Computed values

CsCl-type HfCo
functional: r²SCAN with spin–orbit coupling
orbital magnetic moment of hafnium with spins along the a axis: -0.012 μ_B
orbital magnetic moment of cobalt with spins along the a axis: 0.067 μ_B

MnNi4In (No. 216)
functional: r²SCAN with spin–orbit coupling
orbital magnetic moment of manganese with spins along the a axis: 0.006 μ_B
orbital magnetic moment of nickel with spins along the a axis: 0.034 μ_B

Ti8CoAu3 (P4/mmm)
functional: r²SCAN with spin–orbit coupling
orbital magnetic moment of cobalt with spins along the a axis: 0.037 μ_B

YNiRh4Ga2 (P4/mmm)
functional: r²SCAN with spin–orbit coupling
local orbital moment on Ni for spin quantisation along the c axis: 0.063 μ_B
orbital magnetic moment of nickel with spins along the a axis: 0.085 μ_B

MnPd4Ag3 (No. 139)
functional: r²SCAN with spin–orbit coupling
local orbital moment on Pd for spin quantisation along the c axis: 0.008 μ_B
orbital magnetic moment of palladium with spins along the a axis: 0.007 μ_B

ScFe4Zn (No. 216)
functional: r²SCAN with spin–orbit coupling
orbital magnetic moment of scandium with spins along the a axis: -0.004 μ_B
orbital magnetic moment of iron with spins along the a axis: 0.036 μ_B

CoMn2S4 (No. 227)
functional: r²SCAN with spin–orbit coupling
orbital magnetic moment of cobalt with spins along the a axis: 0.087 μ_B

CrTiWO6 (No. 102)
functional: r²SCAN with spin–orbit coupling
local orbital moment on Cr for spin quantisation along the c axis: -0.037 μ_B
local orbital moment on Ti for spin quantisation along the c axis: 0.013 μ_B
local orbital moment on W for spin quantisation along the c axis: -0.147 μ_B
orbital magnetic moment of chromium with spins along the a axis: -0.029 μ_B
orbital magnetic moment of titanium with spins along the a axis: -0.004 μ_B
orbital magnetic moment of tungsten with spins along the a axis: -0.113 μ_B

Rb4VSe4 (No. 137)
functional: r²SCAN with spin–orbit coupling
local orbital moment on V for spin quantisation along the c axis: -0.014 μ_B
orbital magnetic moment of vanadium with spins along the a axis: -0.018 μ_B

VAt2 (No. 164)
functional: r²SCAN with spin–orbit coupling
orbital moment μL of V for spins parallel to [0.50 1 −0.72]: 0.101 μ_B
orbital magnetic moment of vanadium with spins along the a axis: 0.099 μ_B

Rb2VAs2 (No. 72)
functional: r²SCAN with spin–orbit coupling
local orbital moment on V for spin quantisation along the c axis: -0.039 μ_B

V12CrGe3 (Pmmm)
functional: r²SCAN with spin–orbit coupling
orbital moment μL of Cr for b-axis magnetisation: -0.014 μ_B